First-principles data

| Compound | Space group | Method | Result |
|---|---|---|---|
| Ba2GaSn6 | Fm-3m, cubic | r2SCAN | 5p orbital population per Ba atom (occupied states) 6.0; band center ε_5p − E_F of occupied Ba states -14.00 eV; 4s orbital population per Ga atom (occupied states) 1.5; band center ε_4s − E_F of occupied Ga states -5.25 eV; 4p orbital population per Ga atom (occupied states) 1.9; band center ε_4p − E_F of occupied Ga states -4.13 eV |
| BaSrSb2As2 | Pm | r2SCAN+rVV10 | 4s orbital population per As atom (occupied states) 1.8; band center ε_4s − E_F of occupied As states -10.61 eV; 4p orbital population per As atom (occupied states) 3.9; band center ε_4p − E_F of occupied As states -2.77 eV |
| Rb2UPuSe6 | Fm-3m, cubic | r2SCAN+rVV10 | 4p orbital population per Rb atom (occupied states) 6.0; band center ε_4p − E_F of occupied Rb states -10.81 eV; 6d orbital population per U atom (occupied states) 2.9; 5f orbital population per U atom (occupied states) 2.9; band center ε_5f − E_F of occupied U states -1.64 eV; 6d orbital population per Pu atom (occupied states) 2.5 |
| C14H11NO2 | P-1, triclinic | r2SCAN+rVV10 | 2p orbital population per C atom (occupied states) 2.7; DOS-weighted average of E − E_VBM over occupied C 2p states -5.35 eV; 1s orbital population per H atom (occupied states) 0.7; DOS-weighted average of E − E_VBM over occupied H 1s states -6.04 eV; 2p orbital population per O atom (occupied states) 4.4; DOS-weighted average of E − E_VBM over occupied O 2p states -4.62 eV |
| Rb3Ag2FeCl9 | P-3m1, trigonal | r2SCAN+U+rVV10 | 3p orbital population per Cl atom (occupied states) 5.6; band center ε_3p − E_F of occupied Cl states -2.77 eV |
| ZnGaAlTe4 | I-4, tetragonal | r2SCAN+rVV10 | 3d orbital population per Zn atom (occupied states) 10; DOS-weighted average of E − E_VBM over occupied Zn 3d states -6.87 eV; 4s orbital population per Ga atom (occupied states) 1.1; DOS-weighted average of E − E_VBM over occupied Ga 4s states -6.98 eV; 4p orbital population per Ga atom (occupied states) 1.9; 3p orbital population per Al atom (occupied states) 1.8 |
| NbCuGa | Amm2, orthorhombic | r2SCAN | 4d orbital population per Nb atom (occupied states) 4.4; band center ε_4d − E_F of occupied Nb states -1.73 eV; 3d orbital population per Cu atom (occupied states) 9.6; band center ε_3d − E_F of occupied Cu states -3.30 eV; 4s orbital population per Ga atom (occupied states) 1.0; band center ε_4s − E_F of occupied Ga states -7.45 eV |
| MnPd2Cu | P4/mmm, tetragonal | r2SCAN | 3d orbital population per Mn atom (occupied states) 5.4; band center ε_3d − E_F of occupied Mn states -2.96 eV; 4d orbital population per Pd atom (occupied states) 9.5; band center ε_4d − E_F of occupied Pd states -2.87 eV; 3d orbital population per Cu atom (occupied states) 9.8; band center ε_3d − E_F of occupied Cu states -2.28 eV |
| Rb3InOS2 | C2/m, monoclinic | r2SCAN+rVV10 | 4p orbital population per Rb atom (occupied states) 6.0; DOS-weighted average of E − E_VBM over occupied Rb 4p states -10.25 eV; 5s orbital population per In atom (occupied states) 0.8; DOS-weighted average of E − E_VBM over occupied In 5s states -4.78 eV; 5p orbital population per In atom (occupied states) 1.3; DOS-weighted average of E − E_VBM over occupied In 5p states -3.98 eV |
| La4Mn3TiO12 | P-1, triclinic | r2SCAN+U | 3d orbital population per Ti atom (occupied states) 1.9; DOS-weighted average of E − E_VBM over occupied Ti 3d states -4.80 eV; 2p orbital population per O atom (occupied states) 4.9; DOS-weighted average of E − E_VBM over occupied O 2p states -3.87 eV |
| Sr3Pd2Cu2Ge4 | Immm, orthorhombic | r2SCAN | 4p orbital population per Ge atom (occupied states) 3.4; band center ε_4p − E_F of occupied Ge states -2.55 eV |
| Ni5HfO4(BO3)2 | Pnma | r2SCAN+U | 3d orbital population per Ni atom (occupied states) 8.2; DOS-weighted average of E − E_VBM over occupied Ni 3d states -2.79 eV; 5d orbital population per Hf atom (occupied states) 1.7; DOS-weighted average of E − E_VBM over occupied Hf 5d states -4.40 eV; 2p orbital population per B atom (occupied states) 1.0; DOS-weighted average of E − E_VBM over occupied B 2p states -5.57 eV |
| Au2BiSb3 | R-3 | r2SCAN+rVV10 | 5s orbital population per Sb atom (occupied states) 1.8; band center ε_5s − E_F of occupied Sb states -9.37 eV; 5p orbital population per Sb atom (occupied states) 3.3; band center ε_5p − E_F of occupied Sb states -3.35 eV |
| Zn(HSeO3)2·2H2O | P21/c, monoclinic | r2SCAN+rVV10 | 2p orbital population per O atom (occupied states) 5.0; DOS-weighted average of E − E_VBM over occupied O 2p states -3.13 eV |
| Sr3TiNb2O9 | P-3m1, trigonal | r2SCAN+U | 3d orbital population per Ti atom (occupied states) 2.1; band center ε_3d − E_F of occupied Ti states -5.13 eV; 4d orbital population per Nb atom (occupied states) 2.9; band center ε_4d − E_F of occupied Nb states -6.03 eV; 2p orbital population per O atom (occupied states) 5.0; band center ε_2p − E_F of occupied O states -5.82 eV |
| RbCoNpN3 | P-1, triclinic | r2SCAN | 4p orbital population per Rb atom (occupied states) 6.0; DOS-weighted average of E − E_VBM over occupied Rb 4p states -12.28 eV; 3d orbital population per Co atom (occupied states) 7.4; DOS-weighted average of E − E_VBM over occupied Co 3d states -2.86 eV; 6d orbital population per Np atom (occupied states) 1.8; DOS-weighted average of E − E_VBM over occupied Np 6d states -4.04 eV |